First-principles data

Within r²SCAN, CaSn2 (R-3m) is found to have a volume of the unit cell (hexagonal axes) of 284.1 Å³ and a number of atoms in the cell of 9.
monoclinic Ag16Hg8Ge7TcO32 (P2) was studied in r²SCAN, where its volume of the unit cell equals 970.9 Å³ and its number of atoms in the cell equals 64.
RuPtAg2Al8 (C2) was studied in PBE, where its volume of the unit cell (24 atoms) equals 402.0 Å³.
Within PBEsol, monoclinic YHOSe (P2_1/m) is found to have a volume of the unit cell (8 atoms) of 129.9 Å³.
rhombohedral Sn2Mo3V3 (R-3) was studied in PBEsol, where its volume of the unit cell (hexagonal axes, 48 atoms) equals 740.2 Å³.
Within PBEsol, hexagonal NiFeP (P-62m) is found to have a volume of the unit cell of 94.95 Å³ and a number of formula units Z of 3.
Within PET-OMat-S+D3(BJ) (machine-learned potential), orthorhombic Al2InPSb2 (Imm2) is found to have a volume of the unit cell of 331.4 Å³ and a number of atoms in the cell of 12.
Within PET-OMat-S (machine-learned potential), SnSi2Ge3 (P3m1) is found to have a volume of the unit cell (Z = 1) of 146.7 Å³.
tetragonal CoCr8 (I4/mmm) was studied in SevenNet-l3i5 (machine-learned potential), where its volume of the unit cell equals 207.8 Å³ and its number of atoms in the cell equals 18.
spinel nickel chromite (Fd-3m) was studied in r2SCANh, where its volume of the unit cell (Z = 8) equals 569.5 Å³ and its volume per atom equals 10.17 Å³.
tetragonal ZrHfSi2Bi2 (P4mm) was studied in PBEsol, where its volume of the unit cell (6 atoms) equals 124.8 Å³ and its volume per atom equals 20.81 Å³.
Within r2SCAN+U, rhombohedral Ni4KO8 (R-3m) is found to have a volume of the unit cell (hexagonal axes) of 529.2 Å³ and a number of formula units Z of 3.
Within PBE, trigonal ZnMgSe2 (P3m1) is found to have a volume of the unit cell of 101.2 Å³, a number of formula units Z of 1 and a volume per atom of 25.29 Å³.
Within PET-OMAD-S (machine-learned potential), orthorhombic Ga5Sb2AsSe3 (Pmm2) is found to have a volume of the unit cell (Z = 1) of 291.4 Å³ and a volume per atom of 26.49 Å³.
rhombohedral AlGa2YO6 (R3) was studied in PBEsol, where its volume of the unit cell (hexagonal axes) equals 313.3 Å³ and its number of formula units Z equals 3.
Within PBEsol, orthorhombic BaGe5 (Imma) is found to have a volume of the unit cell (24 atoms) of 545.5 Å³.
Within HSE06+D3(BJ), monoclinic C6H8N2O2 (P2_1/c) is found to have a volume of the unit cell (36 atoms) of 313.9 Å³ and a volume per atom of 8.720 Å³.
Within r2SCANh, zinc blende gallium arsenide (F-43m) is found to have a volume of the unit cell (Z = 4) of 180.8 Å³ and a volume per atom of 22.60 Å³.
VTc (Pm-3m) was studied in r²SCAN, where its volume of the unit cell equals 27.16 Å³ and its number of formula units Z equals 1.
hexagonal Cd2La (P6/mmm) was studied in PBEsol, where its volume of the unit cell (Z = 1) equals 75.76 Å³.
triclinic Nb4CuLa8Na3O24 (P-1) was studied in r²SCAN, where its volume of the unit cell equals 548.4 Å³, its number of formula units Z equals 1 and its volume per atom equals 13.71 Å³.
NiAs-type titanium monoantimonide (P6_3/mmc) was studied in r²SCAN, where its volume of the unit cell (4 atoms) equals 88.08 Å³.
rhombohedral Sr2CaB2O6 (R-3m) was studied in r²SCAN, where its volume of the unit cell (hexagonal axes) equals 424.7 Å³ and its number of atoms in the cell equals 33.
Within LDA, tetragonal AlGaScN3 (I4mm) is found to have a volume of the unit cell of 114.3 Å³ and a number of atoms in the cell of 12.
Within r2SCAN+D3(BJ), trigonal SnHfS4 (P3m1) is found to have a volume of the unit cell of 136.3 Å³ and a number of atoms in the cell of 6.
Within PET-OMAD-S+D3(BJ) (machine-learned potential), trigonal YAlO3 (P3m1) is found to have a volume of the unit cell (Z = 1) of 57.19 Å³.
Within BLYP, cubic lead titanate (Pm-3m) is found to have a volume of the unit cell (5 atoms) of 64.58 Å³.
triclinic Mn2Na3O5 (P-1) was studied in r2SCAN+U, where its volume of the unit cell (20 atoms) equals 213.4 Å³ and its volume per atom equals 10.67 Å³.
RbNa2 (P6/mmm) was studied in r²SCAN, where its volume of the unit cell (3 atoms) equals 164.4 Å³.
In2AsP (P-4m2) was studied in LDA, where its volume of the unit cell equals 82.15 Å³ and its number of formula units Z equals 1.
triclinic MoAgF6 (P-1) was studied in r2SCAN+U, where its volume of the unit cell equals 124.0 Å³, its number of formula units Z equals 1 and its volume per atom equals 15.50 Å³.
ilmenite iron(II) titanate (R-3) was studied in SevenNet-l3i5 (machine-learned potential), where its volume of the unit cell (hexagonal axes, Z = 6) equals 327.5 Å³ and its volume per atom equals 10.92 Å³.